| crystal | space group | theory | result |
|---|---|---|---|
| Na4Sn2Si3O12 | R-3c | r²SCAN | vibrational free energy (50 K) 76 meV/atom; vibrational free energy (100 K) 74 meV/atom; vibrational free energy (200 K) 64 meV/atom; vibrational free energy (298 K) 48 meV/atom; vibrational free energy (600 K) -38 meV/atom; vibrational free energy (1000 K) -206 meV/atom |
| Li2FeSiO4 | P21/c | r2SCAN+U | vibrational free energy (50 K) 83 meV/atom; vibrational free energy (100 K) 82 meV/atom; vibrational free energy (200 K) 76 meV/atom; vibrational free energy (298 K) 64 meV/atom; vibrational free energy (600 K) -6 meV/atom; vibrational free energy (1000 K) -153 meV/atom |
| tetragonal Li2GaAlSe4 | I-4 | r²SCAN | vibrational free energy (50 K) 39 meV/atom; vibrational free energy (100 K) 35 meV/atom; vibrational free energy (200 K) 18 meV/atom; vibrational free energy (298 K) -9 meV/atom; vibrational free energy (600 K) -133 meV/atom; vibrational free energy (1000 K) -357 meV/atom |
| Zr6Co7Al16 | Fm-3m | r²SCAN | vibrational free energy (50 K) 46 meV/atom; vibrational free energy (100 K) 44 meV/atom; vibrational free energy (200 K) 33 meV/atom; vibrational free energy (298 K) 12 meV/atom; vibrational free energy (600 K) -92 meV/atom; vibrational free energy (1000 K) -288 meV/atom |
| triclinic AgVP2Se6 | P1 | r2SCAN+rVV10 | vibrational free energy (50 K) 33 meV/atom; vibrational free energy (100 K) 28 meV/atom; vibrational free energy (200 K) 7 meV/atom; vibrational free energy (298 K) -25 meV/atom; vibrational free energy (600 K) -165 meV/atom; vibrational free energy (1000 K) -409 meV/atom |
| tetragonal CdIn4Br6 | P4/mnc | r2SCAN+rVV10 | vibrational free energy (50 K) 11 meV/atom; vibrational free energy (100 K) 0.0 meV/atom; vibrational free energy (200 K) -39 meV/atom; vibrational free energy (298 K) -89 meV/atom; vibrational free energy (600 K) -289 meV/atom; vibrational free energy (1000 K) -614 meV/atom |
| monoclinic FeZr2S4 | Cm | r²SCAN | vibrational free energy (50 K) 42 meV/atom; vibrational free energy (100 K) 40 meV/atom; vibrational free energy (200 K) 26 meV/atom; vibrational free energy (600 K) -109 meV/atom; vibrational free energy (1000 K) -315 meV/atom |
| rhombohedral MnSnF6 | R-3 | r2SCAN+U | vibrational free energy (50 K) 50 meV/atom; vibrational free energy (100 K) 47 meV/atom; vibrational free energy (200 K) 34 meV/atom; vibrational free energy (298 K) 11 meV/atom; vibrational free energy (600 K) -97 meV/atom; vibrational free energy (1000 K) -298 meV/atom |
| CuC10N3H9Cl2 | C2 | r2SCAN+rVV10 | vibrational free energy (50 K) 197 meV/atom; vibrational free energy (100 K) 195 meV/atom; vibrational free energy (200 K) 189 meV/atom; vibrational free energy (298 K) 179 meV/atom; vibrational free energy (600 K) 127 meV/atom; vibrational free energy (1000 K) 21 meV/atom |
| triclinic BaCrSn2F8 | P-1 | r2SCAN+U+rVV10 | vibrational free energy (50 K) 39 meV/atom; vibrational free energy (100 K) 36 meV/atom; vibrational free energy (200 K) 19 meV/atom; vibrational free energy (298 K) -8 meV/atom; vibrational free energy (600 K) -132 meV/atom; vibrational free energy (1000 K) -354 meV/atom |
| tetragonal ZnCrIrO6 | P42nm | r²SCAN | vibrational free energy (50 K) 70 meV/atom; vibrational free energy (100 K) 69 meV/atom; vibrational free energy (200 K) 61 meV/atom; vibrational free energy (298 K) 47 meV/atom; vibrational free energy (600 K) -32 meV/atom; vibrational free energy (1000 K) -192 meV/atom |
| monoclinic FeGa2(PO4)3 | C2 | r2SCAN+U | vibrational free energy (50 K) 92 meV/atom; vibrational free energy (100 K) 91 meV/atom; vibrational free energy (200 K) 81 meV/atom; vibrational free energy (298 K) 66 meV/atom; vibrational free energy (600 K) -11 meV/atom; vibrational free energy (1000 K) -164 meV/atom |
| pyrochlore gadolinium pyrogermanate | - | r²SCAN | vibrational free energy (50 K) 69 meV/atom; vibrational free energy (100 K) 67 meV/atom; vibrational free energy (200 K) 59 meV/atom; vibrational free energy (298 K) 44 meV/atom; vibrational free energy (600 K) -39 meV/atom; vibrational free energy (1000 K) -204 meV/atom |
| rhombohedral Ca4IrO6 | R-3c | r²SCAN | vibrational free energy (50 K) 57 meV/atom; vibrational free energy (100 K) 55 meV/atom; vibrational free energy (200 K) 46 meV/atom; vibrational free energy (298 K) 28 meV/atom; vibrational free energy (600 K) -64 meV/atom; vibrational free energy (1000 K) -244 meV/atom |
| monoclinic CuSnF6 | C2/c | r²SCAN | vibrational free energy (50 K) 52 meV/atom; vibrational free energy (100 K) 50 meV/atom; vibrational free energy (200 K) 37 meV/atom; vibrational free energy (298 K) 16 meV/atom; vibrational free energy (600 K) -88 meV/atom; vibrational free energy (1000 K) -282 meV/atom |
| monoclinic AgIrCl2F4 | C2/m | r²SCAN | vibrational free energy (50 K) 43 meV/atom; vibrational free energy (100 K) 38 meV/atom; vibrational free energy (200 K) 20 meV/atom; vibrational free energy (298 K) -8 meV/atom; vibrational free energy (600 K) -134 meV/atom; vibrational free energy (1000 K) -359 meV/atom |
| orthorhombic C5H4CuN3O | Pnma | r2SCAN+rVV10 | vibrational free energy (50 K) 179 meV/atom; vibrational free energy (100 K) 178 meV/atom; vibrational free energy (200 K) 170 meV/atom; vibrational free energy (298 K) 158 meV/atom; vibrational free energy (600 K) 99 meV/atom; vibrational free energy (1000 K) -19 meV/atom |
| tetragonal YAgSe2 | P-421m | r²SCAN | vibrational free energy (50 K) 21 meV/atom; vibrational free energy (100 K) 14 meV/atom; vibrational free energy (200 K) -12 meV/atom; vibrational free energy (298 K) -51 meV/atom; vibrational free energy (600 K) -212 meV/atom; vibrational free energy (1000 K) -486 meV/atom |
| HTB-iron(III) fluoride | Cmcm | r2SCAN+U | vibrational free energy (50 K) 54 meV/atom; vibrational free energy (100 K) 52 meV/atom; vibrational free energy (200 K) 41 meV/atom; vibrational free energy (298 K) 21 meV/atom; vibrational free energy (600 K) -78 meV/atom; vibrational free energy (1000 K) -266 meV/atom |
| antifluorite magnesium stannide | - | r²SCAN | vibrational free energy (50 K) 30 meV/atom; vibrational free energy (100 K) 27 meV/atom; vibrational free energy (200 K) 8 meV/atom; vibrational free energy (298 K) -22 meV/atom; vibrational free energy (600 K) -156 meV/atom; vibrational free energy (1000 K) -393 meV/atom |
| monoclinic BaC2O4·2H2O | P21/c | r2SCAN+rVV10 | vibrational free energy (50 K) 164 meV/atom; vibrational free energy (100 K) 163 meV/atom; vibrational free energy (200 K) 155 meV/atom; vibrational free energy (298 K) 141 meV/atom; vibrational free energy (600 K) 73 meV/atom; vibrational free energy (1000 K) -59 meV/atom |
| SrB2C2 | I4/mcm | r²SCAN | vibrational free energy (50 K) 110 meV/atom; vibrational free energy (100 K) 109 meV/atom; vibrational free energy (200 K) 103 meV/atom; vibrational free energy (298 K) 93 meV/atom; vibrational free energy (600 K) 32 meV/atom; vibrational free energy (1000 K) -96 meV/atom |
| tetragonal SrBi2O4 | I41 | r²SCAN | vibrational free energy (50 K) 44 meV/atom; vibrational free energy (100 K) 40 meV/atom; vibrational free energy (200 K) 22 meV/atom; vibrational free energy (298 K) -5 meV/atom; vibrational free energy (600 K) -128 meV/atom; vibrational free energy (1000 K) -349 meV/atom |
| rhombohedral Eu3As2S8 | R-3c | r2SCAN+rVV10 | vibrational free energy (50 K) 33 meV/atom; vibrational free energy (100 K) 28 meV/atom; vibrational free energy (200 K) 7 meV/atom; vibrational free energy (298 K) -24 meV/atom; vibrational free energy (600 K) -162 meV/atom; vibrational free energy (1000 K) -404 meV/atom |